With DFT (r2SCAN), we obtain for AuLaAs (P6_3/mmc) an absorption of a small sphere in water (400 to 700 nm) of 13 μm²/μm³ and an absorption of a small sphere in water (700 to 1350 nm) of 3.7 μm²/μm³.
Calculations on TiHfBa2O6 (Fm-3m) with r2SCAN with the gap of HSE06, with independent particles yield a film's extinction coefficient k at 633 nm of 0.00 and a film's refractive index n at 633 nm of 2.19.
With DFT (r2SCAN), we obtain for Co6LaGe6 (P6/mmm) a density of 8.48 g/cm³.
Calculations on plutonium sesquiselenide (Pu2Se3) (Pnma) with r2SCAN+rVV10 yield a net spin moment (with spin-orbit coupling) of 9.70 μB per formula unit.
With DFT (r2SCAN), we obtain for BiFe2Sc6 (Immm) a magnetisation of 0.080 T and a spin polarisation at Fermi level of -16 %.
Calculations on RhBa2 (P-3m1) with DFT (PBEsol) yield a lowest optical phonon at the zone centre (negative if imaginary) of 47.10 cm⁻¹, a resistivity from phonons at 300 K (in the basal plane) of 35.22 μΩ cm, a resistivity from phonons at 300 K (along c) of 37.75 μΩ cm, an electron-phonon coupling constant λ of 0.299 and an electrons' mean free path at 300 K of 6.830 nm.
With DFT (r2SCAN), we obtain for MnCa3P3 (Imm2) an electrons per atom (filled shells, Mn 3d) of 5.6, a band centre from the Fermi level (filled shells, Mn 3d) of -3.12 eV, an electrons per atom (filled shells, P 3p) of 4.7 and a band centre from the Fermi level (filled shells, P 3p) of -2.01 eV.
With PET-MAD-S 1.6 (machine-learned potential), we obtain for Mg2LaAs2 (P-3m1) (+4.5% biaxial strain in the (0001) plane, other dimensions held) an energy relative to the unstrained cell of 39.23 meV/atom and a mean in-plane stress, positive in tension of 5.256 GPa.
Calculations on Ru9WV2 (R3m) with DFT (r2SCAN) yield a field gradient Vzz (W) of -2.44 ×10²¹ V/m² and a field gradient's asymmetry (W) of 0.00.
Calculations on KSeH (R3m) with r2SCAN+rVV10 yield an electron density of states mass of 0.34 m_e, an effective density of conduction states at 300 K of 5e+18 per cm³, a distance to the next conduction band of 2.52 eV, a hole mass of 1.5 m_e, a hole density of states mass of 2.5 m_e and an effective density of valence states at 300 K of 9.7e+19 per cm³.
Calculations on zinc silicon nitride (ZnSiN2) (R3m) with DFT-LDA (remark: doubtful: it includes the strain energy of another functional's geometry) yield a formation energy of -0.79 eV/atom.
With PET-OMAD-S (machine-learned potential), we obtain for distrontium cuprate (Sr2CuO3) (Immm) (under biaxial strain of +1% in the (010) plane) a lowest optical phonon at the zone centre (negative if imaginary) of 114.8 cm⁻¹.
With DFT (r2SCAN), we obtain for SnVTi2 (Ama2) an electrons per atom (filled shells, Ti 3d) of 3.0, a band centre from the Fermi level (filled shells, Ti 3d) of -1.39 eV, an electrons per atom (filled shells, V 3d) of 3.9, a band centre from the Fermi level (filled shells, V 3d) of -1.56 eV, an electrons per atom (filled shells, Sn 5s) of 1.3 and a band centre from the Fermi level (filled shells, Sn 5s) of -8.46 eV.
Calculations on AuCu2Pd9 (P4/mmm) with DFT (r2SCAN) yield a volume of 14.6 Å³/atom.
Calculations on amarantite (Fe2O(SO4)2·7H2O) with r2SCAN+U+rVV10 yield an energy above hull of 0.0 meV/atom and a density of 2.29 g/cm³. Measurements on it find a density of 2.286 g/cm³ (amarantite, single crystal).
Calculations on α-nitrogen (N) (at 1 GPa) with rVV10 (remark: doubtful: the result may have an error that comes from the set-up or the analysis) yield a lowest optical phonon at the zone centre (negative if imaginary) of -27.50 cm⁻¹.
With hybrid DFT (HSE06), we obtain for ZnNaAsS3 (P2_1/m) a theoretical least direct gap of 2.15 eV and a theoretical band gap with spin-orbit coupling of 1.99 eV.
With r2SCAN with HSE06 band edges, we obtain for As on Si's site in K2NiF4-type Ca2SiO4 (I4/mmm) a zero phonon line (hole capture at charge -1) of 3.85 eV, a relaxation energy (hole capture at charge -1) of 1.26 eV, a mean phonon energy (hole capture at charge -1) of 90 meV, a lower bound on the Huang Rhys factor (hole capture at charge -1) of 14.0 and an emission peak if radiative (hole capture at charge -1) of 2.59 eV.
Calculations on Cs2Mo5O16 (C2/c) with DFT (r2SCAN) yield a formation energy of -2.17 eV/atom.
With r2SCAN+rVV10 with HSE06 band edges, we obtain for antimony incorporated on the selenium sublattice (Sb_{Se}) in Ga2TeSe4 (I4/m) a unpaired electrons (charge +1) of 0.00, a unpaired electrons (charge 0) of 1 and a unpaired electrons (charge -1) of 0.00.
With DFT (r2SCAN), we obtain for Sr2IrPt3Sb4 (P-4m2) a states at the Fermi level per eV per atom of its element (Sr 4d) of 0.41, a states at the Fermi level per eV per atom of its element (Ir 5d) of 1.11, a states at the Fermi level per eV per atom of its element (Pt 5d) of 0.36, a states at the Fermi level per eV per atom of its element (Sb 5s) of 0.081 and a states at the Fermi level per eV per atom of its element (Sb 5p) of 0.44.
With r2SCAN+U+rVV10, we obtain for VPb2Cl6 (R-3) an energy above hull of 57 meV/atom, a density of 4.75 g/cm³ and a formation energy with spin-orbit coupling of -1.341 eV/atom.
With DFT (r2SCAN), we obtain for MoTaB3 (Cmcm) an elastic constant (C44) of 231 GPa, an elastic constant (C55) of 257 GPa and an elastic constant (C66) of 234 GPa.
With DFT (r2SCAN), we obtain for AlB2-type gadolinium disilicide a permittivity at 633 nm (ε1) of -9.2 and a permittivity at 633 nm (ε2) of 21.
Calculations on La4Sr (I4/mmm) with DFT (r2SCAN) yield a formation energy of 0.03 eV/atom.
With r2SCAN+SOC, we obtain for PdMn3O8 (R-3m) an orbital moments (spins along c, Pd) of 0.008 μB and an orbital moments (spins along a, Pd) of 0.002 μB.
With DFT (r2SCAN), we obtain for AuGe13Si17P (Pm) a states at the Fermi level per eV per atom of its element (Au 5d) of 0.17, a states at the Fermi level per eV per atom of its element (Ge 4s) of 0.011, a states at the Fermi level per eV per atom of its element (Ge 4p) of 0.027, a states at the Fermi level per eV per atom of its element (Si 3p) of 0.071 and a states at the Fermi level per eV per atom of its element (P 3p) of 0.16.
With r2SCAN+U, we obtain for MoLaF6 (C2/m) an energy above hull of 89 meV/atom and a density of 5.08 g/cm³.
Calculations on a neutral phosphorus vacancy (V_{P}) in YPS (Pnma) (P-rich) with DFT (r2SCAN) yield a unrelaxed formation energy of 1.79 eV.
With DFT (PBEsol), we obtain for Co4Pt4Ge (I4/mmm) a bulk modulus of 230 GPa.
Calculations on Hf3Sb2N2 (R-3m) with DFT (r2SCAN) yield a bulk modulus of 56 GPa.
Calculations on PrOs2B2 (Fddd) with DFT (r2SCAN) (remark: 4f levels left out) yield a theoretical band gap with spin-orbit coupling of 0.00 eV.